Compound  Space group  Method  Remark  Static dielectric constant κ  measured
CaFeF5  C2/c  r²SCAN+U, with HSE06's ε∞  -  7.3  -
Ca2HFBr2  P-4m2  PBEsol  doubtful: it relaxed to a cell whose proportions differ from the given one's by over 8%  8.4  -
orthorhombic-II ZrO2  -  r²SCAN+D3(BJ)  -  26.7  ZrO2 (phase not stated): static permittivity = 25 (approximate value)
KMgPCl6  P312  PBEsol  doubtful: two programs disagree under PBEsol  17.1  -